{"formula": "Y2Pd9Pt", "sg": "P4/mmm, No. 123", "xc": "r²SCAN", "width of hyperbolic range [eV]": 0.00, "mean interband ε2 from 800 to 2500 nm": 41}
{"formula": "Ca3Cu3Ga8", "sg": "C2/m, No. 12", "xc": "r²SCAN", "width of hyperbolic range [eV]": 0.00, "mean interband ε2 from 800 to 2500 nm": 51}
{"formula": "CuAg4Ga2", "sg": "Cmmm, No. 65", "xc": "r²SCAN", "width of hyperbolic range [eV]": 0.00, "mean interband ε2 from 800 to 2500 nm": 35}
{"formula": "SrIr", "sg": "P63/mmc", "xc": "r²SCAN", "width of hyperbolic range [eV]": 1.46, "mean interband ε2 from 800 to 2500 nm": 6.3}
{"formula": "Sr2Pd3Bi2", "sg": "C2/m, No. 12", "xc": "r2SCAN+rVV10", "width of hyperbolic range [eV]": 0.00, "mean interband ε2 from 800 to 2500 nm": 25}
{"formula": "LaY2Pd9", "sg": "R-3m, No. 166", "xc": "r²SCAN", "width of hyperbolic range [eV]": 0.00, "mean interband ε2 from 800 to 2500 nm": 36}
{"formula": "In2Ga4Sn3", "sg": "C2/m, No. 12", "xc": "r²SCAN", "width of hyperbolic range [eV]": 0.00, "mean interband ε2 from 800 to 2500 nm": 83}
{"formula": "Au2AlSn", "sg": "P21/m, No. 11", "xc": "r²SCAN", "width of hyperbolic range [eV]": 0.00, "mean interband ε2 from 800 to 2500 nm": 66}
{"formula": "CaWB4", "sg": "P6/mmm, No. 191", "xc": "r²SCAN", "width of hyperbolic range [eV]": 0.00, "mean interband ε2 from 800 to 2500 nm": 31}
{"formula": "Ba3SrMg8", "sg": "P3m1, No. 156", "xc": "r²SCAN", "width of hyperbolic range [eV]": 0.00, "mean interband ε2 from 800 to 2500 nm": 45}
{"formula": "FeAgZn4", "sg": "P4/mmm, No. 123", "xc": "r²SCAN", "width of hyperbolic range [eV]": 0.00, "mean interband ε2 from 800 to 2500 nm": 24}
{"formula": "Hf2NbMn", "sg": "P4/mmm, No. 123", "xc": "r²SCAN", "width of hyperbolic range [eV]": 0.00, "mean interband ε2 from 800 to 2500 nm": 49}